Simulation summary

Formula, Symmetry, Theory, Remark, Result
orthorhombic V2CrMoPt8, Fmmm, PBEsol+DMFT, not the ground state, electronic heat capacity coefficient γ 47.16 mJ/(mol K²)
Ag3Au5, Cmmm, r2SCAN meta-GGA, -, energy above hull 1 meV/atom; cohesive energy 3.28 eV/atom; states at Fermi level 0.25 per eV per atom; unenhanced Sommerfeld coefficient 4.72 mJ/(mol K²); density 15.61 g/cm³; formation energy with spin-orbit coupling -0.066 eV/atom